{"compound": "SrAg6Ga4", "space_group": "#187", "method": "DFT-r2SCAN", "CIE 1976 lightness": 87, "a*": 2, "b* value": 5, "C*_ab": 6}